Simulation summary

Q: What does r²SCAN give for D024 TiPd3 in P6_3/mmc, hexagonal?
A: The volume of the unit cell is 236.2 Å³ and the number of formula units Z is 4.

Q: What does r²SCAN give for DyCuOSe in P4/nmm, tetragonal?
A: The volume of the unit cell is 130.1 Å³ and the number of formula units Z is 2.

Q: What does PET-OMAD-S (machine-learned potential) give for SrAl2H2 in P-3m1?
A: The volume of the unit cell (Z = 1) is 79.80 Å³.

Task: estimate the GGA-PBEsol result for Pb3ZrTi2O9 in P4/mmm, tetragonal.
Answer: volume of the unit cell 192.4 Å³ and number of formula units Z 1

Q: What does r2SCAN+rVV10 give for MAX-phase Zr2GaC?
A: The volume of the unit cell is 135.2 Å³ and the number of atoms in the cell is 8.

Q: What does r²SCAN give for Ga2Al5Ge3Sb6 in Imm2, orthorhombic?
A: The volume of the unit cell is 887.7 Å³ and the number of atoms in the cell is 32.

Task: estimate the SevenNet-l3i5 (machine-learned potential) result for ordered Sc0.75In0.25N in I4/mmm, tetragonal.
Answer: volume of the unit cell 191.2 Å³ and number of atoms in the cell 16

Task: estimate the r²SCAN result for Ca3Pd3TlPb2 in Amm2.
Answer: volume of the unit cell (18 atoms) 418.7 Å³

Task: estimate the PET-OMat-S+D3(BJ) (machine-learned potential) result for In5GaP6 in Pm, monoclinic.
Answer: volume of the unit cell (Z = 1) 295.3 Å³

Task: estimate the LDA result for Ga2AlSb2P in Imm2, orthorhombic.
Answer: volume of the unit cell (Z = 2) 299.5 Å³

Task: estimate the GGA-PBEsol result for BaAlGeF in P4/nmm, tetragonal.
Answer: volume of the unit cell 171.6 Å³, number of atoms in the cell 8 and volume per atom 21.45 Å³

Task: estimate the SCAN result for MgTiN2 in R-3m, rhombohedral.
Answer: volume of the unit cell (hexagonal axes, Z = 3) 116.4 Å³

Q: What does GGA-PBE give for NbNiAl2 in I-4m2, tetragonal?
A: The volume of the unit cell is 118.7 Å³, the number of atoms in the cell is 8 and the volume per atom is 14.84 Å³.

Task: estimate the r2SCAN+rVV10 result for Cs2Zn3Te4 in Ibam, orthorhombic.
Answer: volume of the unit cell 1223 Å³, number of atoms in the cell 36 and volume per atom 33.97 Å³

Task: estimate the r2SCAN+D3(BJ)-ATM result for Ca2Nb2O7 in P2_1, monoclinic.
Answer: volume of the unit cell 554.9 Å³, number of atoms in the cell 44 and volume per atom 12.61 Å³

Task: estimate the r²SCAN result for β1-Cu3Al in Fm-3m.
Answer: volume of the unit cell (16 atoms) 193.3 Å³